Simulation summary

Within HSE06 with spin–orbit coupling, ZnO/MgxZn1−xO (x = 0.3125), coherently strained to (10−10)-oriented GaN (remark: this method failed a lab check: barrier for holes) is found to have a hole barrier from the first layer into the second of 0.265 eV.
Within DFT (r2SCAN), the (2 1 2) facet of Co13 Ir2 (P-1, No. 2) (Co13 Ir2 termination above Co13 Ir2) is found to have an outer atoms move out from slab middle (Co) of -0.08 Å and an outer atoms move out from slab middle (Ir) of 0.00 Å.